- monoclinic As1 Li1 O2 (P2₁/c): r²SCAN+rVV10 energy above the ground-state hull 3 meV atom⁻¹, E_coh 4.36 eV atom⁻¹, calculated density 3.60 g/cm³
- Ba3Sr3Sb4As2 (P-62m): r²SCAN+rVV10 energy above the ground-state hull 40 meV atom⁻¹, E_coh 3.69 eV atom⁻¹, calculated density 4.81 g/cm³, spin-orbit-corrected formation energy per atom -1.204 eV atom⁻¹
- orthorhombic B2 K1 O6 Ta1 (Pmn2₁): r²SCAN energy above the ground-state hull 13 meV atom⁻¹, E_coh 6.59 eV atom⁻¹, calculated density 4.16 g/cm³, spin-orbit-corrected formation energy per atom -2.770 eV atom⁻¹
- triclinic F3 O3 V2 (P1): r²SCAN+U energy above the ground-state hull 17 meV atom⁻¹, calculated density 3.46 g/cm³
- rhombohedral Cr1 F6 Li2 Na1 (R3): r²SCAN+U energy above the ground-state hull 23 meV atom⁻¹, calculated density 3.13 g/cm³
- orthorhombic H6 S1 Si2 (Pbcn): r²SCAN+rVV10 energy above the ground-state hull 0.0 meV atom⁻¹, E_coh 3.10 eV atom⁻¹, calculated density 1.28 g/cm³
- triclinic Cl6 Cu2 Li1 Pd1 (P1): r²SCAN energy above the ground-state hull 53 meV atom⁻¹, E_coh 3.04 eV atom⁻¹, calculated density 3.51 g/cm³
- monoclinic Co1 Ir1 Nb2 Sn2 (Pm): r²SCAN energy above the ground-state hull 20 meV atom⁻¹, E_coh 5.66 eV atom⁻¹, calculated density 9.99 g/cm³, spin-orbit-corrected formation energy per atom -0.454 eV atom⁻¹
- monoclinic Ag2 Al1 Cu1 O4 (P2/m): r²SCAN+U energy above the ground-state hull 9 meV atom⁻¹, calculated density 6.77 g/cm³
- orthorhombic Br5 Rb1 Sn1 Tl2 (Cmcm): r²SCAN+rVV10 energy above the ground-state hull 57 meV atom⁻¹, E_coh 2.93 eV atom⁻¹, calculated density 5.29 g/cm³, spin-orbit-corrected formation energy per atom -1.068 eV atom⁻¹
- cubic Cs1 O2 Rb3 (Pn3̄m): r²SCAN+rVV10 energy above the ground-state hull 25 meV atom⁻¹, E_coh 2.61 eV atom⁻¹, calculated density 4.44 g/cm³
- tetragonal Cl5 Rb2 S1 W1 (I4mm): r²SCAN+U+rVV10 energy above the ground-state hull 41 meV atom⁻¹, calculated density 3.87 g/cm³
- triclinic C₁₆H₁₃NO (P1̄): r²SCAN+rVV10 energy above the ground-state hull 160 meV atom⁻¹, E_coh 5.28 eV atom⁻¹, calculated density 1.39 g/cm³
- monoclinic Ag1 Cl6 Na1 Zn2 (C2/c): r²SCAN+rVV10 energy above the ground-state hull 12 meV atom⁻¹, E_coh 2.96 eV atom⁻¹, calculated density 3.33 g/cm³
- triclinic C₁₄H₂₂Cu₃O₁₆S₂ (P1̄): r²SCAN+rVV10 energy above the ground-state hull 164 meV atom⁻¹, E_coh 4.58 eV atom⁻¹, calculated density 2.09 g/cm³
- orthorhombic Ag2 Ho1 Te4 Tm1 (Cmm2): r²SCAN+rVV10 (remark: 4f levels left out) energy above the ground-state hull 0.0 meV atom⁻¹, calculated density 7.71 g/cm³, spin-orbit-corrected formation energy per atom -1.047 eV atom⁻¹
- Sr2MgSnS5 (Cmc21): r²SCAN energy above the ground-state hull 67 meV atom⁻¹, E_coh 4.18 eV atom⁻¹, calculated density 3.67 g/cm³, spin-orbit-corrected formation energy per atom -1.584 eV atom⁻¹
- monoclinic C₁₀H₈Cl₂Fe (C2/c): r²SCAN+rVV10 energy above the ground-state hull 284 meV atom⁻¹, E_coh 4.92 eV atom⁻¹, calculated density 1.94 g/cm³
- monoclinic In1 Na2 S4 Ti1 (P2/m): r²SCAN energy above the ground-state hull 31 meV atom⁻¹, E_coh 3.95 eV atom⁻¹, calculated density 3.50 g/cm³
- orthorhombic Al2 Ca1 S4 (Pnma): r²SCAN energy above the ground-state hull 29 meV atom⁻¹, E_coh 4.62 eV atom⁻¹, calculated density 2.45 g/cm³
- Pb2TmSbO6 (R-3): r²SCAN (remark: 4f levels left out) energy above the ground-state hull 24 meV atom⁻¹, calculated density 9.45 g/cm³, spin-orbit-corrected formation energy per atom -2.040 eV atom⁻¹
- monoclinic P1 Pt1 Si1 (P2₁): r²SCAN energy above the ground-state hull 43 meV atom⁻¹, E_coh 5.18 eV atom⁻¹, calculated density 8.70 g/cm³, spin-orbit-corrected formation energy per atom -0.601 eV atom⁻¹
- tetragonal Al1 Ga1 Li2 Te4 (I4̄): r²SCAN+rVV10 energy above the ground-state hull 1 meV atom⁻¹, E_coh 3.27 eV atom⁻¹, calculated density 4.36 g/cm³, spin-orbit-corrected formation energy per atom -0.763 eV atom⁻¹
- triclinic Cl8 Mn1 Pu1 Tl2 (P1̄): r²SCAN+U energy above the ground-state hull 38 meV atom⁻¹, calculated density 4.37 g/cm³
- SrAs2O6 (P-31m): r²SCAN energy above the ground-state hull 0.0 meV atom⁻¹, E_coh 4.66 eV atom⁻¹, calculated density 4.93 g/cm³
- Na7O2BrCl2 (I4/mmm): r²SCAN energy above the ground-state hull 11 meV atom⁻¹, E_coh 3.10 eV atom⁻¹, calculated density 2.46 g/cm³
- monoclinic As1 Cu1 Na1 O4 (P2₁/c): r²SCAN+U energy above the ground-state hull 0.0 meV atom⁻¹, calculated density 4.46 g/cm³
- BaSr2MgSi2O8 (P-3m1): r²SCAN energy above the ground-state hull 0.0 meV atom⁻¹, E_coh 6.08 eV atom⁻¹, calculated density 4.71 g/cm³
- monoclinic Ge1 I4 Mg1 (C2/m): r²SCAN+rVV10 energy above the ground-state hull 3 meV atom⁻¹, E_coh 2.71 eV atom⁻¹, calculated density 4.78 g/cm³, spin-orbit-corrected formation energy per atom -0.746 eV atom⁻¹
- tetragonal Ba1 Mg2 O8 V2 (I4₁/acd): r²SCAN energy above the ground-state hull 0.0 meV atom⁻¹, E_coh 5.85 eV atom⁻¹, calculated density 4.24 g/cm³
- orthorhombic Ag1 Rb1 Se4 Y2 (Cmcm): r²SCAN+rVV10 energy above the ground-state hull 19 meV atom⁻¹, E_coh 4.65 eV atom⁻¹, calculated density 5.26 g/cm³
- rhombohedral C2 Cu1 K1 O6 (R3̄): r²SCAN energy above the ground-state hull 13 meV atom⁻¹, E_coh 5.07 eV atom⁻¹, calculated density 3.09 g/cm³